GaCo3N (Pm-3m) / r²SCAN / μ_Co: 1.05 μB / μ_Ga: -0.04 μB / μ_N: 0.15 μB
PdNiCaAs2 (I-4m2) / r²SCAN / average interband contribution to Im(ε) in the 800–2500 nm range: 20
GaInMgCa (F-43m) / r²SCAN / Im ε_inter at ħω = 0.5 eV: 227 / Im ε_inter at ħω = 0.75 eV: 54 / Im ε_inter at ħω = 1 eV: 33 / Im ε_inter at ħω = 1.25 eV: 28 / Im ε_inter at ħω = 1.5 eV: 18 / Im ε_inter at ħω = 2 eV: 7.5
Nb2Cr2C3 (R-3m), (0001) surface / r²SCAN+rVV10 / surface energy per unit area: 1.82 J/m²